Simulation summary

Q: What does r2SCAN give for MgHgSi2P4 [I-4]?
A: The slope of the CB edge energy vs. temperature at room temperature in a fixed cell is -0.21 meV/K, the zero-point renormalization of the conduction band minimum at fixed lattice parameters is -42 meV and the fixed-lattice ΔE_CBM(300 K) is -85 meV.

Task: estimate the r2SCAN result for calcite-type AlBO3 [R-3c].
Answer: slope of the CB edge energy vs. temperature at room temperature in a fixed cell -0.19 meV/K, zero-point renormalization of the conduction band minimum at fixed lattice parameters -352 meV and fixed-lattice ΔE_CBM(300 K) -370 meV